Crystal	Symmetry	Theory	Remark	Result
Ga4AlPAs4	R3m	DFT-LDA	-	unit cell volume (hexagonal axes) 651.8 Å³; number of formula units Z 3; volume per atom 21.73 Å³
GePtTe	P2_13, no. 198	PET-MAD-S 1.6 (machine-learned potential)	-	unit cell volume (12 atoms) 249.9 Å³
Ba2InO6Sb	Fm-3m, no. 225	OFR2	-	unit cell volume (Z = 4) 567.3 Å³
O2SnZn	P4mm, no. 99	PBE+D3	-	unit cell volume 68.30 Å³; number of atoms in the cell 4
platinum disulphide	P-3m1, no. 164	DFT-LDA	-	unit cell volume (3 atoms) 49.50 Å³
Co2P2TiV	P-4m2, no. 115	MS0	-	unit cell volume (Z = 1) 78.17 Å³; volume per atom 13.03 Å³
B3O7SrV	Cmme, no. 67	PBE+U	-	unit cell volume (48 atoms) 457.4 Å³
As4GaLi	F222, no. 22	r2SCAN+rVV10	-	unit cell volume (24 atoms) 529.9 Å³
Bi2FeNb6	P-62m, no. 189	hybrid DFT (HSE06)	-	unit cell volume 167.3 Å³; number of formula units Z 1
HfO9Sr3Zr2	P4/mmm, no. 123	PET-OMat-S (machine-learned potential)	-	unit cell volume 216.2 Å³; number of atoms in the cell 15
Br7Sc3Se	P3m1, no. 156	r2SCAN+rVV10	-	unit cell volume 315.4 Å³; number of atoms in the cell 11
NaCl-type gallium monotelluride	-	PET-MAD-S 1.6 (machine-learned potential)	-	unit cell volume 201.4 Å³; number of formula units Z 4
Hf2InMg	P4/mmm, no. 123	DFT (r2SCAN)	-	unit cell volume (4 atoms) 84.92 Å³
rock-salt neodymium(II) oxide	-	DFT (PBE)	-	unit cell volume (8 atoms) 127.6 Å³
antiperovskite Mn3NRh	-	DFT (r2SCAN)	-	unit cell volume 60.55 Å³; number of atoms in the cell 5; volume per atom 12.11 Å³
Ca6InNi	P2_1/m, no. 11	DFT (r2SCAN)	-	unit cell volume 539.0 Å³; number of formula units Z 2
AlRh2W	P4/mmm, no. 123	DFT (PBEsol)	-	unit cell volume (Z = 1) 55.04 Å³; volume per atom 13.76 Å³
hcp elemental sodium	-	DFT (PBE)	-	unit cell volume 72.70 Å³; number of atoms in the cell 2; volume per atom 36.35 Å³
zinc-blende lead sulphide	-	r2SCAN+SOC	-	unit cell volume (8 atoms) 286.8 Å³
GdPbPt2	P6_3/mmc, no. 194	DFT (r2SCAN)	-	unit cell volume 170.9 Å³; number of formula units Z 2; volume per atom 21.36 Å³
Fe2KS6	Fd-3m, no. 227	DFT (PBE)	not the ground state	unit cell volume (72 atoms) 1506 Å³
strontium aluminum niobate	I4/m, no. 87	PET-OMAD-S (machine-learned potential)	-	unit cell volume 234.3 Å³; number of formula units Z 2
BiFeLa2Y	P4/mmm, no. 123	r2SCAN+rVV10	-	unit cell volume (5 atoms) 138.4 Å³
AsBi7S12	Pm, no. 6	rVV10	-	unit cell volume 513.7 Å³; number of formula units Z 1
CuPt-ordered GaAlAs2	R3m	PET-OMat-S (machine-learned potential)	-	unit cell volume (hexagonal axes) 284.1 Å³; number of formula units Z 3; volume per atom 23.68 Å³
Mo2N10RbTa7	P6_3/mmc, no. 194	r2SCAN+rVV10	-	unit cell volume (40 atoms) 442.8 Å³; volume per atom 11.07 Å³
GaO3Y	R3c, no. 161	SevenNet-0 (machine-learned potential)	-	unit cell volume (hexagonal axes) 351.8 Å³; number of formula units Z 6
AuInSb	P3m1	DFT (r2SCAN)	-	unit cell volume 74.10 Å³; number of formula units Z 1
B4NbTa	Immm, no. 71	DFT (r2SCAN)	-	unit cell volume 110.0 Å³; number of formula units Z 2
AlMgPt2	P4/mmm, no. 123	DFT-LDA	-	unit cell volume (Z = 1) 57.28 Å³; volume per atom 14.32 Å³
hexagonal FeTe	P63/mmc	MACE-MPA-0 (machine-learned potential)	-	unit cell volume 73.98 Å³; number of atoms in the cell 4
RhTh	Cmcm, no. 63	DFT (r2SCAN)	-	unit cell volume (8 atoms) 185.7 Å³